First-principles data

## PbCdCs2 (space group Cmcm)
DFT-PBEsol results
cell volume V (16 atoms): 726.7 Å³
volume per atom: 45.42 Å³

## SnPdAg2 (space group P3m1)
DFT-PBEsol results
cell volume V (4 atoms): 71.74 Å³
volume per atom: 17.93 Å³

## Li2CuGaF6 (space group C2/m)
PBEsol+D3(BJ) results
cell volume V: 222.9 Å³
number of formula units Z: 2

## CoHfS3 (space group C2/m)
r2SCAN+rVV10 results
cell volume V (20 atoms): 411.4 Å³